| Formula | Symmetry | Case | Functional | Remark | Result |
|---|---|---|---|---|---|
| ZrTiSe₃Te | No. 8 | -1% biaxial strain parallel to (100) | DFT-LDA | - | near-Fermi-level density of states (DOS, window half-width ≈ 0.2 eV) 0.253 states/eV per atom |
| C in place of Ge or Si at the interface of C49-TiSi2(010) on Si0.5Ge0.5(001) | - | 1.62×10¹⁴ per cm² | hybrid DFT (HSE06) | another sort of site lies lower; a lone dopant may differ; an idealized interface; the same calculation in r2SCAN failed its lab check | E_seg (relative to bulk Si₀.₅Ge₀.₅) -0.75 eV; energy change on moving the dopant from bulk C49-TiSi₂ to the interface -0.80 eV; ΔE_part = E_bulk(C49-TiSi₂) − E_bulk(Si₀.₅Ge₀.₅) 0.05 eV; n-type SBH modulation by the interfacial dopant, relative to the undoped contact -0.02 eV |
| Pd₂HfTaSe₆ | No. 2 | - | r2SCAN+rVV10 | - | volume per atom 22.6 Å^3/atom |
| Cu₃PO₄ (cuprous phosphate) | No. 164 | (101̄2) slab, 2 O (out of Cu₂O₂) termination above Cu, P, a half-occupied layer of O, 2 Cu (out of Cu₂O₂) and O, from the bulk band edges | hybrid DFT (HSE06) | - | surface EA 4.48 eV |